Compound, Symmetry, Method, Result
Pb4O2SBr2, C2/m, MACE-MPA-0 (machine-learned potential), unit-cell volume (18 atoms) 478.8 Å³
ClF₃HNa₅, Cm, GGA-PBEsol, unit cell volume 296.1 Å³; number of atoms in the cell 20
tin indium telluride SnIn₄Te₇, P3̄m1, rev-vdW-DF2, volume of the unit cell (12 atoms) 375.7 Å³
vacancy-ordered double perovskite I₆K₂Pt, Fm3̄m, GGA-PBE, volume of the unit cell (36 atoms) 1484 Å³
B20 AlPt, -, GGA-PBE, unit cell volume 119.7 Å³; number of atoms in the cell 8
BN₄V₃, P6₃mc, r2SCAN meta-GGA, volume of the conventional unit cell 127.5 Å³; number of formula units Z 2
CsCl-type AlCo, -, optB86b-vdW, unit cell volume (Z = 1) 22.79 Å³
intermetallic Fe₂MnPtNi₄, Pmm2, GGA-PBEsol, unit-cell volume (Z = 1) 92.32 Å³
ZnGeAs2, P-4m2, GGA-PBEsol, cell volume V 89.47 Å³; number of formula units Z 1
Ge₆SiSn₅, P31m, r2SCAN meta-GGA, unit cell volume (Z = 1) 327.8 Å³; volume per atom 27.32 Å³
Zn2GaPN4, I-4, optB88-vdW, volume of the conventional unit cell (Z = 2) 175.7 Å³
Ga6ON5, P3m1, GGA-PBEsol, volume of the conventional unit cell (Z = 1) 140.3 Å³
lanthanum iron germanide LaFeGe₃, I4mm, GGA-PBEsol, cell volume V 182.8 Å³; number of formula units Z 2
Ge2MoO5, P21/c, r2SCAN+rVV10, unit cell volume 1007 Å³; number of formula units Z 8
intermetallic Cu₃Fe, Fm3̄m, r2SCAN meta-GGA, conventional cell volume (16 atoms) 188.0 Å³; volume per atom 11.75 Å³
zirconium titanium tantalum silicide ZrTi₂TaSi₈, Pmm2, GGA-PBEsol, unit cell volume (12 atoms) 176.2 Å³